DFT results

Q: What does EAM (force field) give for FePd3Au [C2/c]?
A: The conventional cell volume is 290.6 Å³ and the number of atoms in the cell is 20.

Q: What does rVV10 give for SiSH2 [Cm]?
A: The conventional cell volume (8 atoms) is 140.4 Å³.

Q: What does HSE12 give for Co2NiSi2 [R3m]?
A: The conventional cell volume (hexagonal axes, 15 atoms) is 155.8 Å³ and the volume per atom is 10.39 Å³.

Q: What does DFT-r2SCAN give for Pb15MoO16 [I4mm]?
A: The conventional cell volume is 1339 Å³ and the number of formula units Z is 2.

Q: What does DFT-r2SCAN give for HgSn3TeSe3 [Amm2]?
A: The conventional cell volume (Z = 2) is 444.4 Å³.

Task: estimate the DFT-r2SCAN result for Sc2Si3 [Immm].
Answer: conventional cell volume (10 atoms) 169.4 Å³

Q: What does LAK give for Ba3Mg3AsP2H3 [R3]?
A: The conventional cell volume (hexagonal axes) is 802.1 Å³ and the number of atoms in the cell is 36.

Q: What does DFT-PBEsol give for MgLa2Pt2Al3 [Cm]?
A: The conventional cell volume is 333.8 Å³ and the number of atoms in the cell is 16.

Task: estimate the rVV10 result for CuNb2Se6 [C2/m].
Answer: conventional cell volume (Z = 2) 411.2 Å³

Q: What does DFT-r2SCAN give for hcp silver?
A: The conventional cell volume is 34.72 Å³ and the number of atoms in the cell is 2.

Task: estimate the HSEsol result for Ba3Al2In4 [C2/m].
Answer: conventional cell volume (18 atoms) 561.2 Å³

Task: estimate the DFT-HSE06 result for InAlAsSb [R3m].
Answer: conventional cell volume (hexagonal axes) 692.3 Å³ and number of formula units Z 6

Q: What does DFT-r2SCAN give for BaSr5Nb36O96 [C2]?
A: The conventional cell volume (Z = 2) is 3588 Å³ and the volume per atom is 13.00 Å³.

Task: estimate the PET-OMAD-S (machine-learned potential) result for CdZn5Te3Se3 [Cm].
Answer: conventional cell volume (24 atoms) 626.0 Å³

Task: estimate the DFT-PBEsol result for W3Rh2Pt [P3m1].
Answer: conventional cell volume 89.43 Å³ and number of formula units Z 1

Q: What does DFT-r2SCAN give for Ba2CdSi2O7 [P-42_1m]?
A: The conventional cell volume (24 atoms) is 388.8 Å³.

Q: What does DFT-PBEsol give for Ba2CuO3 [Immm]?
A: The conventional cell volume (36 atoms) is 605.5 Å³.

Q: What does DFT-r2SCAN give for Mg2FeRuP2 [Ibam]?
A: The conventional cell volume (Z = 4) is 356.9 Å³.

Q: What does DFT (LDA) give for WHf3S8 [P-6m2]?
A: The conventional cell volume is 237.1 Å³ and the number of atoms in the cell is 12.

Task: estimate the DFT (LDA) result for Cd2HgF6 [Immm].
Answer: conventional cell volume 231.1 Å³ and number of atoms in the cell 18

Q: What does DFT-PBEsol give for Hf12Te3S [P1]?
A: The conventional cell volume is 330.9 Å³ and the number of formula units Z is 1.

Task: estimate the LAK result for BaIrRhB2 [I-4m2].
Answer: conventional cell volume (10 atoms) 182.0 Å³

Q: What does DFT-r2SCAN give for RhIn2 [I4/mcm]?
A: The conventional cell volume (12 atoms) is 242.8 Å³.

Q: What does DFT-r2SCAN give for Ruddlesden-Popper Sr2MnO4?
A: The conventional cell volume (Z = 2) is 178.6 Å³ and the volume per atom is 12.76 Å³.

Q: What does SevenNet-l3i5 (machine-learned potential) give for Li6NO5I [F-43m]?
A: The conventional cell volume (52 atoms) is 594.0 Å³.

Q: What does DFT-r2SCAN give for V2MoO6 [P-31m]?
A: The conventional cell volume (Z = 1) is 90.93 Å³.

Task: estimate the MACE-MPA-0+D3(BJ) (machine-learned potential) result for AuGaF4 [Cmmm] (remark: doubtful: it relaxed to a cell whose proportions differ from the given one's by over 8%).
Answer: conventional cell volume (12 atoms) 191.6 Å³

Task: estimate the rVV10 result for C24H15AsF6O8S8 [P-1].
Answer: conventional cell volume (62 atoms) 705.2 Å³

Task: estimate the DFT-HSE06 result for La4PtO8 [Cmmm].
Answer: conventional cell volume 374.2 Å³, number of formula units Z 2 and volume per atom 14.39 Å³

Q: What does SevenNet-0 (machine-learned potential) give for Ga2PAs [F-43m]?
A: The conventional cell volume is 1421 Å³ and the number of formula units Z is 16.

Task: estimate the r2SCAN+rVV10 result for Cu2MgI4 [P-3m1].
Answer: conventional cell volume 207.2 Å³ and number of formula units Z 1

Q: What does DFT-PBE give for MgZn2W3O12 [R3m]?
A: The conventional cell volume (hexagonal axes) is 1435 Å³ and the number of atoms in the cell is 54.